Simulation summary

Crystal & Space group & Functional & Remark & Result \\
\hline
Mn$_{8}$Na$_{2}$O$_{9}$ & I$\bar{4}$m2, #119 & r2SCAN meta-GGA & - & cell volume (Z = 2) 485.3 Å³; volume per atom 12.77 Å³ \\
MoZrGeSi$_{3}$ & Amm2, #38 & DFT (PBEsol) & - & cell volume V 180.8 Å³; number of atoms in the cell 12 \\
Zn$_{4}$AuIr$_{2}$ & Cmmm, #65 & r2SCAN meta-GGA & - & unit cell volume 214.6 Å³; number of atoms in the cell 14; volume per atom 15.33 Å³ \\
SnZn$_{2}$Ti$_{2}$ & Cmmm, #65 & vdW-DF3-opt1 & - & volume of the unit cell 161.0 Å³; number of formula units Z 2 \\
HfTaZr & P3m1 & r2SCAN meta-GGA & doubtful & conventional cell volume 63.01 Å³; number of formula units Z 1 \\
cubic perovskite NbLiO$_{3}$ & - & DFT (PBEsol) & - & volume of the conventional unit cell (5 atoms) 60.44 Å³; volume per atom 12.09 Å³ \\
Al$_{2}$Ba$_{2}$O$_{5}$ & P4/mmm, #123 & r2SCAN meta-GGA & - & conventional cell volume (9 atoms) 119.8 Å³ \\
cubic SrTiO3 & Pm-3m & DFT-LDA & - & volume of the unit cell 57.66 Å³; number of formula units Z 1 \\